Computed values

According to HSE06 hybrid DFT, Pb2HgO2Br2 (C2/m) has a calculated minimum vertical gap between the valence and conduction bands of 3.29 eV, a calculated band gap with SOC of 2.78 eV and a calculated smallest direct gap including spin–orbit coupling (SOC) of 3.10 eV.
At the HSE06+D3 level, SrCaIn4Sb2As2 (P-3m1) shows a calculated minimum vertical gap between the valence and conduction bands of 0.24 eV, a ρ_calc of 5.67 g/cm3 and an energy relative to the most stable decomposition products of 25 meV/atom.
At the r2SCAN+rVV10 level, Ca2TeS (R-3m) shows a calculated minimum vertical gap between the valence and conduction bands of 2.60 eV and a calculated band gap with SOC of 1.44 eV.
At the HSE06 hybrid DFT level, RbKCa2As2 (P4mm) shows a calculated minimum vertical gap between the valence and conduction bands of 2.29 eV and a calculated band gap with SOC of 2.06 eV.